Simulation summary

Calculations on the Mössbauer hyperfine parameters of 151Eu in EuZn2Sn2 [P2_1/m] with r²SCAN yield a Eu IS vs. EuF3 of -12.4 mm/s, an electric quadrupole interaction parameter eQV_zz for europium of 3.69 mm/s, an electric field gradient Vzz at Eu of 2.94 ×10²¹ V/m² and an EFG asymmetry (Eu) of 0.35.